First-principles data

Q: What does DFT (r2SCAN) give for Sr$_{2}$Cu$_{3}$InGa$_{4}$ [P$\bar{4}$m2, tetragonal]?
A: The shear modulus is 34.6 GPa, the Young's modulus is 88.6 GPa, the Poisson ratio is 0.28, the density is 6.34 g/cm³, the hydrostatic bulk modulus is 66.9 GPa and the universal anisotropy index is 0.49.

Q: What does DFT (r2SCAN) give for MnFeGe [Pnma]?
A: The shear modulus is 64.0 GPa, the Young's modulus is 166 GPa, the Poisson ratio is 0.30, the density is 7.62 g/cm³, the hydrostatic bulk modulus is 139 GPa and the universal anisotropy index is 1.4.

Task: estimate the r²SCAN+rVV10 result for HgC$_{12}$N$_{6}$H$_{8}$Br$_{2}$ [P$\bar{1}$, triclinic].
Answer: shear modulus 5.0 GPa, Young's modulus 13.3 GPa, Poisson ratio 0.34, density 2.81 g/cm³, hydrostatic bulk modulus 12.5 GPa and universal anisotropy index 5.8

Task: estimate the DFT (r2SCAN) result for K$_{2}$SrCd$_{2}$O$_{4}$ [C2/m, monoclinic].
Answer: shear modulus 27 GPa and Young's modulus 70 GPa

Q: What does DFT (r2SCAN) give for Cs$_{3}$SiF$_{7}$ [P4/mbm, tetragonal]?
A: The shear modulus is 11.7 GPa, the Young's modulus is 30.7 GPa, the Poisson ratio is 0.31, the density is 4.42 g/cm³, the hydrostatic bulk modulus is 27.0 GPa and the universal anisotropy index is 1.4.

Q: What does r²SCAN+rVV10 give for Cs$_{2}$AgScCl$_{6}$ [Fm$\bar{3}$m, cubic]?
A: The shear modulus is 14 GPa and the Young's modulus is 36 GPa.

Task: estimate the DFT (r2SCAN) result for ZnIr$_{2}$S$_{4}$ [Fd$\bar{3}$m, cubic].
Answer: shear modulus 55.2 GPa, Young's modulus 144 GPa, Poisson ratio 0.30, density 7.69 g/cm³, hydrostatic bulk modulus 122 GPa and universal anisotropy index 0.04

Q: What does DFT (r2SCAN) give for Y$_{8}$C$_{3}$OSe$_{3}$ [R$\bar{3}$m, rhombohedral]?
A: The shear modulus is 65.3 GPa, the Young's modulus is 160 GPa, the Poisson ratio is 0.23, the density is 5.38 g/cm³, the hydrostatic bulk modulus is 97.8 GPa and the universal anisotropy index is 0.34.

Q: What does r²SCAN+rVV10 give for Sc5Cl8 [C2/m]?
A: The shear modulus is 18.4 GPa, the Young's modulus is 45.4 GPa, the Poisson ratio is 0.23, the density is 2.78 g/cm³, the hydrostatic bulk modulus is 26.7 GPa and the universal anisotropy index is 1.1.

Task: estimate the r²SCAN+rVV10 result for Ga₂TeSeS [Cc, monoclinic].
Answer: shear modulus 22.8 GPa, Young's modulus 55.9 GPa, Poisson ratio 0.23, density 4.82 g/cm³, hydrostatic bulk modulus 32.6 GPa and universal anisotropy index 0.84

Q: What does r²SCAN+rVV10 give for SnN$_{2}$F$_{4}$ [P$\bar{1}$, triclinic]?
A: The shear modulus is 9.6 GPa, the Young's modulus is 24.5 GPa, the Poisson ratio is 0.28, the density is 3.38 g/cm³, the hydrostatic bulk modulus is 11.7 GPa and the universal anisotropy index is 13.

Q: What does DFT (r2SCAN) give for Y$_{2}$FeIrAl$_{4}$ [Amm2, orthorhombic]?
A: The shear modulus is 49.2 GPa, the Young's modulus is 126 GPa, the Poisson ratio is 0.28, the density is 5.92 g/cm³, the hydrostatic bulk modulus is 92.0 GPa and the universal anisotropy index is 0.68.

Task: estimate the DFT (r2SCAN) result for Ba$_{4}$SrAl$_{5}$Sn [P$\bar{6}$m2, hexagonal].
Answer: shear modulus 23.2 GPa, Young's modulus 56.6 GPa, Poisson ratio 0.22, density 4.25 g/cm³, hydrostatic bulk modulus 33.4 GPa and universal anisotropy index 0.03

Q: What does DFT (r2SCAN) give for TaNiPt2 [Pmmn]?
A: The shear modulus is 99.6 GPa, the Young's modulus is 266 GPa, the Poisson ratio is 0.34, the density is 18.1 g/cm³, the hydrostatic bulk modulus is 271 GPa and the universal anisotropy index is 0.42.

Task: estimate the r²SCAN+U result for ZnNiP$_{2}$O$_{7}$ [P2$_{1}$/c, monoclinic].
Answer: shear modulus 61.8 GPa, Young's modulus 160 GPa, Poisson ratio 0.30, density 4.16 g/cm³, hydrostatic bulk modulus 129 GPa and universal anisotropy index 0.38

Q: What does r²SCAN+U give for CrO(PO$_{4}$) [Cc, monoclinic]?
A: The shear modulus is 39.9 GPa, the Young's modulus is 97.1 GPa, the Poisson ratio is 0.22, the density is 3.35 g/cm³, the hydrostatic bulk modulus is 39.7 GPa and the universal anisotropy index is 3.4.